Crystal & Symmetry & Method & Result \\
\hline
monoclinic gallium niobium oxide GaNbO4 & C2/m & r2SCAN meta-GGA & conduction-band Fröhlich electron–phonon coupling constant 3.69; conduction-band polaron binding energy 315 meV; mean energy of the longitudinal polar phonons 82 meV \\
schafarzikite-type MgSb2O4 & - & r2SCAN meta-GGA & conduction-band Fröhlich electron–phonon coupling constant 2.51; conduction-band polaron binding energy 145 meV; electron polaron effective mass 2.4 m_0; αh 3.11; hole polaron binding energy 182 meV; h⁺ polaron eff. mass 5.0 m_0 \\
monoclinic Ba2(PO4)I & P21/c & r2SCAN meta-GGA & conduction-band Fröhlich electron–phonon coupling constant 3.35; conduction-band polaron binding energy 104 meV; electron polaron effective mass 1.0 m_0; αh 8.10; mean energy of the longitudinal polar phonons 30 meV \\
trigonal GeAsTe3 & P-31m & r²SCAN+rVV10 and r²SCAN & conduction-band Fröhlich electron–phonon coupling constant 0.326; conduction-band polaron binding energy 4.7 meV; electron polaron effective mass 0.091 m_0; αh 0.887; hole polaron binding energy 13 meV; h⁺ polaron eff. mass 0.60 m_0 \\
rhombohedral bismuth magnesium aluminum oxide BiMg2AlO6 & R3 & r2SCAN meta-GGA & conduction-band Fröhlich electron–phonon coupling constant 1.37; conduction-band polaron binding energy 108 meV; electron polaron effective mass 0.59 m_0; αh 4.24; hole polaron binding energy 352 meV; mean energy of the longitudinal polar phonons 78 meV \\
rhombohedral Ca2YSbO6 & R3 & r2SCAN meta-GGA & conduction-band Fröhlich electron–phonon coupling constant 2.02; conduction-band polaron binding energy 143 meV; electron polaron effective mass 0.73 m_0; αh 6.15; mean energy of the longitudinal polar phonons 69 meV \\
monoclinic TlBa2(OH)7 & C2/c & r2SCAN meta-GGA & conduction-band Fröhlich electron–phonon coupling constant 3.38; conduction-band polaron binding energy 145 meV; electron polaron effective mass 1.1 m_0; mean energy of the longitudinal polar phonons 41 meV \\
monoclinic cadmium zinc telluride CdZnTe2 & Cm & r²SCAN+rVV10 and r²SCAN & conduction-band Fröhlich electron–phonon coupling constant 0.284; conduction-band polaron binding energy 6.4 meV; electron polaron effective mass 0.11 m_0; αh 0.604; hole polaron binding energy 14 meV; mean energy of the longitudinal polar phonons 22 meV \\
orthorhombic Ga2GeO4F2 & Pnma & r2SCAN meta-GGA & conduction-band Fröhlich electron–phonon coupling constant 1.63; conduction-band polaron binding energy 119 meV; electron polaron effective mass 0.46 m_0; αh 4.67; hole polaron binding energy 356 meV; mean energy of the longitudinal polar phonons 71 meV \\
triclinic AgBiP2S6 & P-1 & r²SCAN+rVV10 and r²SCAN & conduction-band Fröhlich electron–phonon coupling constant 1.54; conduction-band polaron binding energy 32 meV; electron polaron effective mass 0.56 m_0; mean energy of the longitudinal polar phonons 20 meV \\
monoclinic Sn(SO4)2·2H2O & P21/c & r²SCAN+rVV10 and r²SCAN & conduction-band Fröhlich electron–phonon coupling constant 3.23; conduction-band polaron binding energy 225 meV; electron polaron effective mass 1.7 m_0; αh 8.58; mean energy of the longitudinal polar phonons 67 meV \\
monoclinic SrCaLaBiO6 & Pc & r2SCAN meta-GGA & conduction-band Fröhlich electron–phonon coupling constant 2.90; conduction-band polaron binding energy 163 meV; electron polaron effective mass 1.6 m_0; mean energy of the longitudinal polar phonons 54 meV \\
Ba3(BO3)As & P63/mmc & r2SCAN meta-GGA & conduction-band Fröhlich electron–phonon coupling constant 2.95; conduction-band polaron binding energy 99 meV; electron polaron effective mass 2.1 m_0; αh 3.37; hole polaron binding energy 115 meV; mean energy of the longitudinal polar phonons 32 meV \\
Rb2AgBr3 & Pnma & r²SCAN+rVV10 and r²SCAN & conduction-band Fröhlich electron–phonon coupling constant 2.68; conduction-band polaron binding energy 44 meV; electron polaron effective mass 0.62 m_0; mean energy of the longitudinal polar phonons 16 meV \\
monoclinic barium zinc oxide Ba2ZnO3 & C2/c & r2SCAN meta-GGA & conduction-band Fröhlich electron–phonon coupling constant 2.06; conduction-band polaron binding energy 103 meV; electron polaron effective mass 0.57 m_0; αh 6.68; mean energy of the longitudinal polar phonons 49 meV \\
rhombohedral silver scandium zirconium sulfide Ag3Sc3ZrS8 & R-3m & r2SCAN meta-GGA & conduction-band Fröhlich electron–phonon coupling constant 2.05; conduction-band polaron binding energy 66 meV; electron polaron effective mass 1.6 m_0; mean energy of the longitudinal polar phonons 31 meV \\